DFT results

Cu2F6In (Pnnm) by r²SCAN → Cu–F nearest-neighbor distance 1.97 Å, In–F nearest-neighbor distance 2.08 Å
alpha-Bi2Mo3O12, Sn(Bi) defect, Wyckoff position 4e (0.09, 0.13, 0.42), at the chemical potential limit most favorable to the defect by r2SCAN with HSE06 band edges → defect formation energy at mid-gap 1.47 eV
rock-salt HfC (Fm-3m), electrons by HSE06 + spin-orbit coupling → Seebeck coefficient at 600 K and a carrier concentration of 1e+18 cm⁻³ -18 uV/K, Seebeck coefficient at 600 K and a carrier concentration of 1e+19 cm⁻³ -18 uV/K, Seebeck coefficient at 600 K and a carrier concentration of 1e+20 cm⁻³ -18 uV/K, Seebeck coefficient at 600 K and a carrier concentration of 1e+21 cm⁻³ -17 uV/K
HInOSe (P21/m) by r²SCAN → lowest Γ-point phonon frequency excluding acoustic modes (imaginary reported as negative) 61.93 1/cm, average high-frequency dielectric constant 5.022, isotropically averaged refractive index n(λ → ∞) 2.241